ScAlO3 (R3c)
functional: rigid-ion Morse (force field)
cell volume V (hexagonal axes, Z = 6): 301.2 Å³

TaCu3 (Fm-3m, #225)
functional: GGA-PBEsol
volume of the conventional unit cell: 205.9 Å³
number of formula units Z: 4

Pb2Ga2O5 (Immm, #71)
functional: GGA-PBEsol
unit cell volume (18 atoms): 384.0 Å³

Ba4LiZn (P4/mmm, #123)
functional: GGA-PBEsol
cell volume V (Z = 1): 255.6 Å³

TeAsBr (C2/m, #12)
functional: PET-OMat-S+D3(BJ) (machine-learned potential)
unit cell volume: 336.7 Å³
number of atoms in the cell: 12

Bi2MnHfS6 (C2/m)
functional: r²SCAN
unit cell volume (Z = 2): 445.6 Å³

cassiterite (SnO2)
functional: MACE-MPA-0 (a learned potential that was trained on PBE), at its own relaxed structure and not DFT's
volume of the conventional unit cell (Z = 2): 75.18 Å³

AlZr2Au3 (P4/mmm, #123)
functional: PET-OMAD-S (machine-learned potential)
volume of the conventional unit cell (6 atoms): 107.1 Å³

Rb3CuF7 (P4/mbm, #127)
functional: r²SCAN
unit cell volume (22 atoms): 369.8 Å³
volume per atom: 16.81 Å³

La2PtGe2 (I41md, #109)
functional: GGA-PBEsol
volume of the conventional unit cell (40 atoms): 957.6 Å³

Rb2MgAu9 (Pmm2, #25)
functional: r²SCAN
volume of the unit cell (Z = 1): 266.8 Å³
volume per atom: 22.23 Å³

coesite (SiO2) (C2/c, #15)
functional: r²SCAN
cell volume V: 550.7 Å³
number of atoms in the cell: 48

KScHf2O6 (Amm2, #38)
functional: LAK
unit-cell volume (Z = 2): 277.7 Å³

orthorhombic BaZn2As2
functional: r²SCAN
unit cell volume (20 atoms): 463.2 Å³

LiMgCuBe3 (R3m, #160)
functional: r²SCAN
cell volume V (hexagonal axes): 207.4 Å³
number of formula units Z: 3

Sr2CaHf2Ta2O12 (P1, #1)
functional: r²SCAN
volume of the conventional unit cell: 255.4 Å³
number of atoms in the cell: 19
volume per atom: 13.44 Å³